DFT results

Task: estimate the r²SCAN result for La4Se5S (P-1, #2).
Answer: min. optical phonon freq. at Γ (imag. as negative) 59.27 cm-1, mean clamped-ion dielectric constant 5.792 and directionally averaged long-wavelength refractive index 2.407

Task: estimate the r²SCAN result for Rb2Sr(CO3)2 (R-3m, #166).
Answer: occupation n_4p per Rb atom 6.0, centroid of the occupied Rb 4p PDOS (E_VBM = 0) -9.50 eV, occupation n_2p per C atom 1.4, centroid of the occupied C 2p PDOS (E_VBM = 0) -5.83 eV, occupation n_2p per O atom 4.9 and centroid of the occupied O 2p PDOS (E_VBM = 0) -2.98 eV

Q: What does r²SCAN give for LiAgGeF6 (P-31c)?
A: The highest Ge NQR frequency is 0.548 MHz, the Vzz(F) is 13.3 ×10²¹ V/m² and the EFG asymmetry parameter η at the F site is 0.24.

Task: estimate the r²SCAN+rVV10 result for CeTe2Br2 (C2/m, #12).
Answer: ΔHf -1.36 eV atom⁻¹

Task: estimate the r²SCAN result for RuAu3Zn6 (P21/m).
Answer: ⟨q_Bader⟩(Ru) -0.45 e, ⟨q_Bader⟩(Au) -0.67 e and ⟨q_Bader⟩(Zn) 0.41 e

Q: What does r²SCAN give for B2Al4N3As3 (Cm, #8)?
A: The calculated band gap is 0.00 eV.

Task: estimate the HISS result for an ultrathin sheet of ZrICl (C2/m, #12) (2 ML).
Answer: surface IP 4.67 eV

Task: estimate the r²SCAN result for InScCu2O2Te2 (P4mm, #99).
Answer: volume 17.8 Å^3/atom

Q: What does r²SCAN give for V6MnRu intermetallic (Amm2, #38)?
A: The C11 is 257 GPa, the C12 is 77.4 GPa, the C13 is 152 GPa, the C22 is 286 GPa, the C23 is 77.7 GPa and the C33 is 266 GPa.

Task: estimate the r²SCAN result for a vacancy on the S sublattice adjacent to H in an interstitial position in 2H-tungsten disulphide (P6_3/mmc, #194).
Answer: binding energy (positive means attraction) for (V_S-H_i)⁺¹ from V_S⁰ + H_i⁺¹ 1.37 eV, binding energy (positive means attraction) for (V_S-H_i)⁰ from V_S⁰ + H_i⁰ 2.06 eV and binding energy (positive means attraction) for (V_S-H_i)⁻¹ from V_S⁻¹ + H_i⁰ 2.22 eV

Q: What does r²SCAN give for MnPd6Te (P4/mmm)?
A: The modulus of elasticity in shear is 42.6 GPa, the modulus of elasticity is 117 GPa, the ν is 0.37, the density is 10.8 g/cm3, the inverse volume compressibility is 154 GPa and the elastic anisotropy index Aᵁ is 0.78.

Task: estimate the r²SCAN result for tetragonal copper cadmium germanium selenide (biaxial ε∥ = +2%, (001) plane).
Answer: total energy per atom referenced to zero strain 3.778 meV/atom and mean in-plane stress (negative in compression) 1.330 GPa